Computed values

r2SCAN+U predicts that SrMoF6 in R-3 (remark: without LO-TO splitting) has an ω_max(Γ) of 614 cm^-1.
HSE06 gives Fr2NaTlCl6 in Fm-3m a calculated energy band gap of 3.2 eV.
r2SCAN with spin–orbit coupling gives holes in Zn2Ga2O5 in R3m a (PF/τ)_max (300 K) of 19 ×10¹⁰ W/(m K² s), a (PF/τ)_max (600 K) of 38 ×10¹⁰ W/(m K² s) and a (PF/τ)_max (900 K) of 51 ×10¹⁰ W/(m K² s).
r2SCAN+rVV10 predicts that Cu2AlBS4 in I-4 has an a-axis lattice thermal conductivity at 300 K (r2SCAN, phonon BTE) of 7.31 W m⁻¹ K⁻¹, a lattice thermal conductivity along the b axis at 300 K (BTE, r2SCAN) of 7.31 W m⁻¹ K⁻¹, a c-axis phonon thermal conductivity κph at T = 300 K (Boltzmann transport equation, r²SCAN meta-GGA) of 8.37 W m⁻¹ K⁻¹, a phonon mean free path at 50% cumulative lattice thermal conductivity at 300 K (BTE, r2SCAN) of 178.1 nm, a directionally averaged lattice thermal conductivity κl at 300 K for a monoisotopic composition (Peierls–Boltzmann equation, r2SCAN) of 7.73 W m⁻¹ K⁻¹ and a four-phonon contribution to the total scattering rate of heat-carrying phonons at 300 K (BTE, r2SCAN) of 9.3 %.
r2SCAN+rVV10 predicts that BaLaMnSe4 in Cmcm has a band center ε_3d − EF of occupied Mn states of -3.62 eV, a number of electrons in occupied 4p states per Se atom of 4.9 and a band center ε_4p − EF of occupied Se states of -2.58 eV.
r2SCAN, against HSE06's band edges gives N_i in Bi2ZrO5 in Pnma a depth of the donor charge transition level from the CBM of 1.52 eV, an acceptor ionization energy of 1.07 eV and a deepest defect energy level (above the VBM or below the CBM, whichever is closer) of 1.07 eV.
r²SCAN gives TiPd5Ag2 in I4/mmm a calculated energy band gap of 0.0 eV.
r2SCAN+rVV10 predicts that a-Sn0.68In0.18W0.08Zn0.06Ox (remark: a learned potential made the glass) has an average Born dynamical charge of indium of 3.45 e, an average Born dynamical charge of oxygen of -2.10 e, an average Born dynamical charge of tin of 4.16 e, an average Born dynamical charge of tungsten of 5.90 e and an average Born dynamical charge of zinc of 2.24 e.
r2SCAN+U gives SrCo(PO4)2 in P-1 a C24 of -22.4 GPa, a C25 of 1.3 GPa, a C26 of 7.3 GPa, a C34 of -10.1 GPa, a C35 of 6.4 GPa and a C36 of -6.0 GPa.
r²SCAN gives AgAu3GeSb3 in Pm-3m an atomic volume of 22 A^3/atom.
r²SCAN predicts that Na4Al3Ge3O12Cl in P-43n has a one-dimensional rms displacement of Na atoms at 0 K of 0.068 Å, a one-dimensional rms displacement of Al atoms at 0 K of 0.045 Å, a one-dimensional rms displacement of Ge atoms at 0 K of 0.037 Å, a one-dimensional rms displacement of O atoms at 0 K of 0.061 Å and a one-dimensional rms displacement of Cl atoms at 0 K of 0.067 Å.
r²SCAN gives rhabdophane-type lanthanum orthophosphate an average partial charge on lanthanum by Bader partitioning of 2.32 e, an average partial charge on phosphorus by Bader partitioning of 3.87 e and an average partial charge on oxygen by Bader partitioning of -1.55 e.
BEEF-vdW gives alpha-titanium in P63/mmc a single-crystal elastic constant C33 of 192 GPa, a single-crystal elastic constant C44 of 43.8 GPa and a single-crystal elastic constant C66 of 48.4 GPa. In experiments on it, the C33 is 181 GPa (hcp), the C44 is 46.7 GPa (hcp, single crystal, 298 K) and the C66 is 35.2 GPa (hexagonal, single crystal, 298 K).
rVV10 gives TaPdTe3S in P3m1 an atomic volume of 25 A^3/atom.
r²SCAN gives Cd4Al6O12Se in I-43m a ΔEf of -2.6 eV/atom.
r2SCAN+rVV10 shifted to the HSE06 gap predicts that CsLiBaBr4 in P21/m has an optical absorption edge at 1 μm⁻¹ (direct transitions only) of 5.83 eV, a calculated absorption onset relative to the band gap of 0.42 eV, an optical absorption edge at 10 μm⁻¹ (direct transitions only) of 6.23 eV, a direct absorption coefficient at 589 nm of 0.00 per μm and a photovoltaic efficiency limit of a 0.5 μm film from direct optical transitions of 0.0 %.
r²SCAN gives La3YMg in C2/m a bulk modulus K of 29 GPa.
r²SCAN predicts that YCo2Si4 in Pnma has an unscreened intraband plasma energy of 3.23 eV, an unscreened plasma energy (minimum over polarisation directions) of 1.61 eV, a lowest volume plasmon energy Ep of 19.06 eV, a percentage of solar radiation absorbed by an opaque slab of 50 %, a daylight transmittance of a 10 nm film of 19 % and a width of the energy range where the principal components of Re ε differ in sign of 0.00 eV.
r²SCAN gives BaZnTeO5 in C2/c a me* (11° from [101]) of 0.34 m_0, a conduction-band effective mass along b of 0.35 m_0 and a me* (7° from [10−1]) of 0.41 m_0.
r²SCAN predicts that Ca3Pt3In in Cmcm has a real part of the relative permittivity at 633 nm of -3.3 and an imaginary part of the dielectric constant at a wavelength of 633 nm of 10.
r²SCAN gives Zr2AgZn2 in P4/mbm a Vzz(Zn) of -2.64 ×10²¹ V/m², an electric field gradient asymmetry η at the zinc nucleus of 0.72, an absolute value of eQV_zz/h at the zinc nucleus of 7.79 MHz and a position of the highest-frequency peak in the zinc NQR spectrum of 2.16 MHz.
OFR2 predicts that HfTiNb8 in Cmmm (+3% biaxial strain in the (010) plane) (remark: doubtful) has an E_strained − E_unstrained of 7.979 meV per atom.
PET-OMAD-S (machine-learned potential) gives In2AlN3 in Cmc21 an atomic volume of 14 A^3/atom.
r2SCAN+rVV10 predicts that MnSnS2 in Pm has a maximum on-site magnetic moment of 4.12 μB, a magnetic polarization J of 0.00 T and an energy advantage of parallel spin alignment over the best alternative arrangement of -165 meV per magnetic atom.
r²SCAN gives antiperovskite Ti3InC a Ti 3d projected DOS at the Fermi level (states/eV per Ti atom) of 0.99, an In 5s projected DOS at the Fermi level (states/eV per In atom) of 0.00, an In 5p projected DOS at the Fermi level (states/eV per In atom) of 0.023 and a C 2p projected DOS at the Fermi level (states/eV per C atom) of 0.028.
r²SCAN gives Ca2Ag3Zn in Fmmm an average atomic basin volume of calcium from Bader analysis of 14.8 Å³, an average atomic basin volume of silver from Bader analysis of 28.5 Å³ and an average atomic basin volume of zinc from Bader analysis of 22.8 Å³.
r2SCAN+rVV10 gives PuH2Cl in R-3m a Pugh's ductility index (B/G) of 1.53, a longitudinal wave speed cL of 3.07 km/s, a transverse wave speed cT of 1.81 km/s, an average sound velocity of 2.01 km/s, a Debye temperature (ΘD) of 240 K and an amorphous limit of the lattice thermal conductivity of 0.60 W m⁻¹ K⁻¹.
r2SCAN+rVV10 gives demicheleite-(Br) (bismuth sulfide bromide) (temperature: 300 K) a median free path of the heat carriers of 9.9 nm, a κ-weighted median phonon speed of 1.4 km/s and a thermal-conductivity-weighted median phonon lifetime of 7.9 ps.
r²SCAN gives KCoIrSe3 in P21/m an E(VB) − E(VB−1) in the spin channel of the valence-band maximum of 0.12 eV.
r²SCAN predicts that V_Ge (q = 0) in BaGeTeO6 in P-6c2 (Ge-rich chemical potentials) has a variation of the total magnetic moment of 0.0 μB.
r2SCAN with spin–orbit coupling predicts that holes in Cd2Sn2SbAs3 in C2 (remark: The undoped crystal's own electrons and holes change the coefficient by 10 μV/K or more up to 10¹⁹ per cm³ at 300 K, up to 10¹⁹ at 600 K and up to 10²⁰ at 900 K, and the second set's often at heavier doping and lower temperature too. Those values, of which some even have their sign reversed, hang on the gap, and on giving electrons and holes the same relaxation time. r2SCAN usually makes a gap too narrow. HSE06 gives these bands a gap of 0.11 eV) has a thermoelectric power at 300 K and a carrier density of 1e+18 cm⁻³ of -1 μV K⁻¹, a thermoelectric power at 300 K and a carrier density of 1e+19 cm⁻³ of 188 μV K⁻¹, a thermoelectric power at 300 K and a carrier density of 1e+20 cm⁻³ of 93 μV K⁻¹ and a thermoelectric power at 300 K and a carrier density of 1e+21 cm⁻³ of 35 μV K⁻¹.
r2SCAN+rVV10 gives Cs4SeF2 in Cmcm a distance to the convex hull of 43 meV per atom, a cohesive energy per atom of 3.27 eV/atom and a ρ of 4.60 g/cm³.